First-principles data

Q: What does r²SCAN+rVV10 give for tetragonal potassium palladium gold hydride (K3Pd2AuH7) [P4/mmm]?
A: The unit cell volume is 164.2 Å³ and the number of atoms in the cell is 13.

Task: estimate the GGA-PBE result for trigonal mercury(II) selenide [P3_221].
Answer: unit cell volume 180.9 Å³, number of formula units Z 3 and volume per atom 30.15 Å³

Q: What does r2SCAN meta-GGA give for Nb4Ni5Si3 [P21/m]?
A: The unit cell volume (Z = 2) is 310.3 Å³.

Task: estimate the r²SCAN+rVV10 result for monoclinic KAsH2 [Cm].
Answer: unit cell volume (8 atoms) 166.3 Å³ and volume per atom 20.79 Å³

Task: estimate the GGA-PBEsol result for orthorhombic iron platinum nickel silicide (Fe2PtNiSi4) [Amm2].
Answer: unit cell volume 192.6 Å³, number of formula units Z 2 and volume per atom 12.04 Å³

Task: estimate the r²SCAN+U result for layered LiCrO2 [R-3m].
Answer: unit cell volume (hexagonal axes, 12 atoms) 104.8 Å³ and volume per atom 8.730 Å³

Q: What does r²SCAN+rVV10 give for BiInSe3 [Cmc21]?
A: The unit cell volume (20 atoms) is 560.6 Å³.

Task: estimate the MACE-MPA-0 (machine-learned potential) result for orthorhombic In2AlGaP3As [Amm2].
Answer: unit cell volume 388.3 Å³ and number of atoms in the cell 16

Task: estimate the r2SCAN meta-GGA result for trigonal potassium platinum carbide (K2PtC2) [P-3m1].
Answer: unit cell volume (5 atoms) 118.6 Å³ and volume per atom 23.73 Å³

Task: estimate the r²SCAN+rVV10 result for monoclinic bismuth gallium zirconium oxide (BiGaZrO5) [Cc].
Answer: unit cell volume (Z = 4) 438.4 Å³

Q: What does AM05 give for chalcopyrite cadmium silicon diarsenide?
A: The unit cell volume (Z = 4) is 382.1 Å³ and the volume per atom is 23.88 Å³.

Q: What does r2SCAN meta-GGA give for Sr24Hf6O35Te [P1]?
A: The unit cell volume is 1072 Å³, the number of atoms in the cell is 66 and the volume per atom is 16.25 Å³.

Task: estimate the GGA-PBE result for orthorhombic intermetallic RuCo2Ni [Pmm2].
Answer: unit cell volume 46.72 Å³, number of atoms in the cell 4 and volume per atom 11.68 Å³

Task: estimate the SevenNet-0 (machine-learned potential) result for wolframite-type magnesium molybdate.
Answer: unit cell volume 136.5 Å³ and number of formula units Z 2

Q: What does GGA-PBEsol give for cubic intermetallic ScZrGa4 [F-43m]?
A: The unit cell volume is 402.0 Å³, the number of atoms in the cell is 24 and the volume per atom is 16.75 Å³.

Task: estimate the r2SCAN meta-GGA result for cubic distrontium silicide [Fm-3m].
Answer: unit cell volume (Z = 4) 444.3 Å³

Task: estimate the r2SCAN meta-GGA result for CaIrFeGe2 [F222].
Answer: unit cell volume 351.8 Å³ and number of formula units Z 4

Q: What does HISS give for Mg2RuIn3 [R-3m]?
A: The unit cell volume (hexagonal axes) is 373.4 Å³, the number of formula units Z is 3 and the volume per atom is 20.74 Å³.

Task: estimate the r2SCAN meta-GGA result for monoclinic YbTcSi2O7 [C2].
Answer: unit cell volume 260.3 Å³, number of formula units Z 2 and volume per atom 11.83 Å³

Task: estimate the BLYP result for orthorhombic gadolinium manganite.
Answer: unit cell volume 246.6 Å³ and number of formula units Z 4

Q: What does r2SCAN meta-GGA give for monoclinic titanium tantalum silicide (TiTaSi2) [P2/m]?
A: The unit cell volume is 61.13 Å³, the number of atoms in the cell is 4 and the volume per atom is 15.28 Å³.

Q: What does revPBE give for cubic dithallium dicadmium sulfate?
A: The unit cell volume is 1251 Å³, the number of formula units Z is 4 and the volume per atom is 16.46 Å³.

Task: estimate the DFT-LDA result for hexagonal intermetallic WRh3 [P6_3/mmc].
Answer: unit cell volume 109.4 Å³ and number of atoms in the cell 8

Q: What does revPBE+D3 give for yellow-phase CsSnI3 [Pnma]?
A: The unit cell volume is 875.4 Å³ and the number of atoms in the cell is 20.